Computed values

formula	symmetry	functional	result
CaNSr	P21/m, no. 11	r²SCAN+rVV10	unscreened Drude plasma energy 2.68 eV; minimum unscreened plasma energy over polarizations 0.92 eV; lowest volume plasmon energy Ep 1.37 eV; onset of interband transitions 1.76 eV; width Δ(ħω) of the transparency band above the plasmon 0.39 eV; absorptance averaged over the solar spectrum in the opaque limit 69 %
Cu4Ga3InY2	P-4m2, no. 115	r²SCAN	unscreened Drude plasma energy 5.77 eV; minimum unscreened plasma energy over polarizations 5.41 eV; lowest volume plasmon energy Ep 13.49 eV; −Re(ε)/Im(ε) at a wavelength of 633 nm 0.89; absorptance averaged over the solar spectrum in the opaque limit 35 %; daylight transmission at 10 nm thickness 42 %
Ge6Lu4Ru7	Im-3m, no. 229	r²SCAN	unscreened Drude plasma energy 2.30 eV; lowest volume plasmon energy Ep 17.53 eV; absorptance averaged over the solar spectrum in the opaque limit 46 %; daylight transmission at 10 nm thickness 22 %; mean imaginary part of the interband dielectric function from 800 to 2500 nm 33
HfTa2Mo3	P4/mmm	r²SCAN	unscreened Drude plasma energy 6.96 eV; minimum unscreened plasma energy over polarizations 5.80 eV; lowest volume plasmon energy Ep 14.60 eV; −Re(ε)/Im(ε) at a wavelength of 633 nm 0.27; absorptance averaged over the solar spectrum in the opaque limit 33 %; daylight transmission at 10 nm thickness 30 %
CHfTeZr	R3m, no. 160	r²SCAN	unscreened Drude plasma energy 2.58 eV; minimum unscreened plasma energy over polarizations 2.13 eV; lowest volume plasmon energy Ep 19.17 eV; absorptance averaged over the solar spectrum in the opaque limit 53 %; daylight transmission at 10 nm thickness 34 %; spectral width of the hyperbolic regime 0.00 eV
AgHfSi	P-6m2, no. 187	r²SCAN	unscreened Drude plasma energy 2.94 eV; minimum unscreened plasma energy over polarizations 2.59 eV; lowest volume plasmon energy Ep 15.29 eV; absorptance averaged over the solar spectrum in the opaque limit 46 %; daylight transmission at 10 nm thickness 22 %; spectral width of the hyperbolic regime 0.00 eV
HfRh2Zr	Amm2, no. 38	r²SCAN	unscreened Drude plasma energy 4.28 eV; minimum unscreened plasma energy over polarizations 3.34 eV; lowest volume plasmon energy Ep 13.85 eV; absorptance averaged over the solar spectrum in the opaque limit 43 %; daylight transmission at 10 nm thickness 22 %; spectral width of the hyperbolic regime 0.00 eV
Ca5Pt3	P63/mcm	r²SCAN	unscreened Drude plasma energy 2.81 eV; minimum unscreened plasma energy over polarizations 1.92 eV; lowest volume plasmon energy Ep 5.53 eV; −Re(ε)/Im(ε) at a wavelength of 633 nm 0.56; absorptance averaged over the solar spectrum in the opaque limit 43 %; daylight transmission at 10 nm thickness 43 %
Zr5P2Se4	R-3m	r²SCAN+rVV10	unscreened Drude plasma energy 2.22 eV; minimum unscreened plasma energy over polarizations 0.87 eV; lowest volume plasmon energy Ep 19.15 eV; absorptance averaged over the solar spectrum in the opaque limit 48 %; daylight transmission at 10 nm thickness 27 %; spectral width of the hyperbolic regime 0.00 eV
CHf3N2	P-3m1, no. 164	r²SCAN	unscreened Drude plasma energy 7.54 eV; minimum unscreened plasma energy over polarizations 7.32 eV; lowest volume plasmon energy Ep 19.20 eV; −Re(ε)/Im(ε) at a wavelength of 633 nm 4.7; absorptance averaged over the solar spectrum in the opaque limit 24 %; daylight transmission at 10 nm thickness 76 %
Au6InMg	Amm2, no. 38	r²SCAN	unscreened Drude plasma energy 7.28 eV; minimum unscreened plasma energy over polarizations 6.81 eV; −Re(ε)/Im(ε) at a wavelength of 633 nm 2.4; absorptance averaged over the solar spectrum in the opaque limit 20 %; daylight transmission at 10 nm thickness 42 %; spectral width of the hyperbolic regime 0.00 eV
CuGe2Sc	Cmcm, no. 63	r²SCAN	unscreened Drude plasma energy 4.31 eV; minimum unscreened plasma energy over polarizations 2.85 eV; lowest volume plasmon energy Ep 15.91 eV; −Re(ε)/Im(ε) at a wavelength of 633 nm 0.14; absorptance averaged over the solar spectrum in the opaque limit 37 %; daylight transmission at 10 nm thickness 20 %